First-principles data

Task: estimate the r²SCAN result for Al6 Cd2 W3 Zn1 [Fmmm].
Answer: average distance from Cd to its 12 nearest neighbors 2.825 Å